{"compound": "ThCr2Si2-type LaPd₂As₂", "method": "PET-OMAD-S (machine-learned potential)", "unit cell volume [Å³]": 190.8, "number of atoms in the cell": 10}
{"compound": "monoclinic CoNi₄Si₁₀", "space_group": "C2/m, no. 12", "method": "DFT-PBE", "cell volume (30 atoms) [Å³]": 397.0}
{"compound": "NiAs-type NbS", "space_group": "P6₃/mmc, no. 194", "method": "DFT-r2SCAN", "cell volume [Å³]": 62.44, "number of atoms in the cell": 4}
{"compound": "Hg4ZnSe4Te", "space_group": "Imm2", "method": "DFT-r2SCAN", "volume of the conventional unit cell [Å³]": 587.5, "number of atoms in the cell": 20, "volume per atom [Å³]": 29.37}
{"compound": "trigonal CsNaNiH₆", "space_group": "P312, no. 149", "method": "DFT-r2SCAN", "unit cell volume (9 atoms) [Å³]": 140.5, "volume per atom [Å³]": 15.61}
{"compound": "monoclinic Sr₂Si₃O₈", "space_group": "C2/m, no. 12", "method": "DFT-PBEsol", "volume of the unit cell (Z = 2) [Å³]": 293.1}
{"compound": "trigonal W₃Mo₃Al₂C₄", "space_group": "P3̄m1, no. 164", "method": "DFT-r2SCAN", "unit-cell volume [Å³]": 149.2, "number of formula units Z": 1}
{"compound": "hexagonal Li₂Ba₂PAs", "space_group": "P6̄m2, no. 187", "method": "DFT-PBEsol", "cell volume [Å³]": 153.5, "number of formula units Z": 1, "volume per atom [Å³]": 25.59}
{"compound": "orthorhombic SrZn₂O₃", "space_group": "Immm, no. 71", "method": "DFT-PBEsol", "conventional cell volume (12 atoms) [Å³]": 146.2}
{"compound": "trigonal PtTa₄C₄Sn", "space_group": "P3m1, no. 156", "method": "DFT-r2SCAN", "volume of the unit cell (Z = 1) [Å³]": 158.5}
{"compound": "α-BeH₂", "method": "DFT-PBE", "unit cell volume (Z = 12) [Å³]": 284.0}
{"compound": "antifluorite Li₂S", "method": "DFT-r2SCAN", "unit cell volume (12 atoms) [Å³]": 184.3}